{"formula": "Ag2HgSiTe4", "sg": "I-42m, #121", "xc": "PET-MAD-S 1.6 (machine-learned potential)", "unit cell volume (Z = 2) [Å³]": 507.0, "volume per atom [Å³]": 31.69}
{"formula": "wurtzite beryllium monoxide", "xc": "DFT (r2SCAN)", "cell volume V (4 atoms) [Å³]": 27.49, "volume per atom [Å³]": 6.871}
{"formula": "TlZn3RhSe5", "sg": "P3m1, #156", "xc": "hybrid DFT (HSE06)", "unit cell volume (Z = 1) [Å³]": 230.9, "volume per atom [Å³]": 23.09}
{"formula": "Th3Ni5", "sg": "P-62m, #189", "xc": "DFT (r2SCAN)", "cell volume (Z = 1) [Å³]": 146.6, "volume per atom [Å³]": 18.33}
{"formula": "Na2TeO4 (sodium tellurate(VI))", "sg": "Pbcn, #60", "xc": "DFT (r2SCAN)", "unit cell volume (Z = 4) [Å³]": 363.4, "volume per atom [Å³]": 12.98}
{"formula": "Rb2AgAuTe2", "sg": "P-6m2, #187", "xc": "N12", "unit cell volume (6 atoms) [Å³]": 205.2, "volume per atom [Å³]": 34.19}
{"formula": "PbHfO3 (lead hafnium oxide)", "sg": "Ima2, #46", "xc": "DFT (r2SCAN)", "unit cell volume [Å³]": 283.4, "number of formula units Z": 4}
{"formula": "rock-salt strontium monotelluride", "xc": "DFT-PBE", "unit cell volume [Å³]": 305.7, "number of formula units Z": 4}
{"formula": "Y5Hg2Te2", "sg": "Cmce, #64", "xc": "r2SCAN+rVV10", "cell volume (36 atoms) [Å³]": 992.9}
{"formula": "ZrMo2Se8", "sg": "P-3m1", "xc": "rVV10", "cell volume V (11 atoms) [Å³]": 320.8}
{"formula": "EuSO4 (europous sulfate)", "sg": "Pnma, #62", "xc": "DFT (r2SCAN)", "conventional cell volume (Z = 4) [Å³]": 307.2}
{"formula": "kotulskite (palladium monotelluride)", "sg": "P6_3/mmc, #194", "xc": "DFT-PBEsol", "unit cell volume [Å³]": 84.05, "number of atoms in the cell": 4}
{"formula": "BaAu2", "sg": "P6/mmm, #191", "xc": "DFT (r2SCAN)", "volume of the conventional unit cell [Å³]": 86.34, "number of atoms in the cell": 3}
{"formula": "BaRuGa3", "sg": "I4mm", "xc": "MACE-MPA-0 (machine-learned potential)", "cell volume V [Å³]": 238.2, "number of formula units Z": 2}
{"formula": "K2SCl4IBr", "sg": "I4, #79", "xc": "r2SCAN-L", "cell volume V [Å³]": 515.2, "number of formula units Z": 2}
{"formula": "TiNbMoAl5", "sg": "P4/mmm", "xc": "DFT-PBE", "volume of the unit cell (8 atoms) [Å³]": 128.5}
{"formula": "CaMn4Al8", "sg": "I4/mmm", "xc": "DFT (r2SCAN)", "unit cell volume (Z = 2) [Å³]": 415.0}
{"formula": "TiSe2 (titanium(IV) selenide)", "sg": "P4_2/nmc, #137", "xc": "GFN1-xTB (tight binding)", "remark": "doubtful", "unit-cell volume [Å³]": 117.0, "number of atoms in the cell": 6}
{"formula": "Ta3Bi", "sg": "Pm-3n, #223", "xc": "r2SCAN+rVV10", "unit cell volume (8 atoms) [Å³]": 151.3}
{"formula": "FeCoSi", "sg": "Pnma", "xc": "DFT (r2SCAN)", "volume of the unit cell [Å³]": 132.5, "number of atoms in the cell": 12, "volume per atom [Å³]": 11.04}
{"formula": "Ta3Nb2Al", "sg": "Cmmm, #65", "xc": "DFT (r2SCAN)", "volume of the unit cell [Å³]": 211.4, "number of atoms in the cell": 12}
{"formula": "Ba3Ge5", "sg": "Cmcm, #63", "xc": "DFT (r2SCAN)", "unit cell volume [Å³]": 935.0, "number of formula units Z": 4}
{"formula": "FrHPo", "sg": "Amm2", "xc": "DFT (r2SCAN)", "unit cell volume [Å³]": 473.8, "number of formula units Z": 4, "volume per atom [Å³]": 39.49}
{"formula": "γ-trisilicon tetranitride", "xc": "hybrid DFT (HSE06)", "unit cell volume (Z = 8) [Å³]": 458.6}
{"formula": "MnPdZn", "sg": "P4/mmm, #123", "xc": "DFT (r2SCAN)", "unit-cell volume [Å³]": 86.34, "number of atoms in the cell": 6}
{"formula": "HgSnGeAs2", "sg": "Imma, #74", "xc": "r2SCAN+rVV10", "cell volume [Å³]": 544.8, "number of formula units Z": 4}
{"formula": "NaTlIn2Cl4", "sg": "P2/m", "xc": "r2SCAN+rVV10", "unit cell volume (Z = 1) [Å³]": 234.6, "volume per atom [Å³]": 29.33}
{"formula": "SrAs3 (strontium triarsenide)", "sg": "C2/m, #12", "xc": "N12", "unit-cell volume (Z = 4) [Å³]": 399.9}
{"formula": "MgSnF6 (magnesium hexafluorostannate)", "sg": "P4/mmm, #123", "xc": "DFT (r2SCAN)", "unit cell volume (8 atoms) [Å³]": 128.3}
{"formula": "SnMnBO4", "sg": "Pnma", "xc": "PBE+U", "cell volume [Å³]": 369.0, "number of atoms in the cell": 28, "volume per atom [Å³]": 13.18}
{"formula": "GeS (germanium(II) sulfide)", "sg": "P3m1, #156", "xc": "SCAN+rVV10", "unit cell volume [Å³]": 47.11, "number of formula units Z": 1}
{"formula": "cubic zinc monosulfide", "xc": "HISS", "volume of the unit cell (Z = 4) [Å³]": 156.6, "volume per atom [Å³]": 19.57}